Calculated properties

Mg2PtPd3 in Cmmm by HSE06 hybrid DFT => volume 15.5 Å³ per atom
SnFe$_{7}$N$_{2}$ in P4/mmm, #123 by r2SCAN meta-GGA => site-projected magnetic moment of Sn -0.06 μ_B, site-projected magnetic moment of N 0.06 μ_B
ScBr$_{2}$ in P6$_{3}$/mmc, #194 by HSE06 hybrid DFT => theoretical band gap 0.82 eV
Tl$_{2}$Si$_{2}$O$_{5}$ in Fm$\bar{3}$m, #225 by r2SCAN meta-GGA => bulk elastic modulus 27 GPa
PtBa$_{3}$O$_{4}$ in I4/mmm, #139, +1% biaxial strain in the (001) plane, other dimensions held by PET-OMat-S+D3(BJ) (machine-learned potential) => strain energy E$_{s}$ 3.468 meV/atom, average in-plane stress (tensile positive) 2.932 GPa
Ga$_{4}$Co$_{4}$Y$_{3}$ in I$\bar{4}$3m, #217 by r2SCAN meta-GGA => ⟨V$_{Bader}$⟩(Y) 16.7 Å^3, ⟨V$_{Bader}$⟩(Co) 15.0 Å^3, ⟨V$_{Bader}$⟩(Ga) 20.6 Å^3
Au$_{3}$CuBa$_{2}$Ge$_{4}$ in P$\bar{4}$m2, #115 by r2SCAN meta-GGA => theoretical band gap 0.00 eV
a-Si$_{0.94}$Zn$_{0.06}$O$_{1.94}$ by r2SCAN+rVV10 (remark: a learned potential made the glass; the cells have voids) => electronic dielectric constant ε$_{el}$ 2.17, static relative permittivity 3.99
Ba5Rh2 in C2/c by r2SCAN meta-GGA => worst-axis ρ$_{0λ}$ 58.2 ×10⁻¹⁶ Ω m²
MnHoPS in Cmc2$_{1}$, #36 by r2SCAN+rVV10 (remark: 4f moments left out) => max. atomic moment 4.05 μ_B, magnetisation μ$_{0M}$ 0.00 T, min(E$_{non}$-FM) − E$_{FM}$ -129 meV per magnetic atom
Sc2MgAg3 in P-3m1 by r2SCAN meta-GGA => shortest Mg–Ag bond length 2.90 angstrom, shortest Sc–Ag bond length 2.90 angstrom
TaCrSe$_{4}$ in P2/m, #10 by r2SCAN+rVV10 => 46 component of the elastic stiffness tensor in Voigt notation -0.6 GPa
Ni2Mo3O8 in P63mc by r2SCAN+U and HSE06 => electronic dielectric constant 5.93, ε$_{0}$ − ε$_{∞}$ 5.48, index of refraction 2.43, optical birefringence 0.462, reflectivity below the band gap 0.174, electronic polarizability α$_{e}$ 21.1 Å³ per formula unit
CoSr$_{3}$ON$_{2}$ in P4/mmm, #123 by r2SCAN meta-GGA => vibrational free energy F$_{vib}$ at T = 50 K 45 meV/atom, vibrational free energy F$_{vib}$ at T = 100 K 43 meV/atom, vibrational free energy F$_{vib}$ at T = 200 K 28 meV/atom, vibrational free energy F$_{vib}$ at T = 298 K 4 meV/atom, vibrational free energy F$_{vib}$ at T = 600 K -111 meV/atom, vibrational free energy F$_{vib}$ at T = 1000 K -320 meV/atom
Sn$_{4}$Au$_{3}$RhSr$_{2}$ in P$\bar{4}$m2, #115 by r2SCAN meta-GGA => unscreened intraband plasma energy 4.86 eV, unscreened plasma energy (minimum over polarisation directions) 3.03 eV, energy of the lowest plasmon mode 12.00 eV, plasmonic figure of merit −ε′/ε″ at 633 nm 0.56, percentage of solar radiation absorbed by an opaque slab 37 %, luminous transmittance T$_{lum}$ for a 10 nm thin film 39 %
half-Heusler NiTmSb(110) slab, 6.6 Å film by DFT (PBEsol) => density of electronic states g(E) within roughly 0.2 eV on either side of the Fermi level 3.566 states/eV per atom, spin polarization around the Fermi energy -78.32 %, maximum local spin moment 1.503 μ_B